Calculated properties

Ti3V2Ge3 (P63/mcm), gap: HSE06 by PBEsol, with independent particles -> layer thickness d (OD = 3, λ = 193 nm) 41 nm, real part of the film's complex refractive index at 193 nm 2.27, 193 nm k value of the film 2.52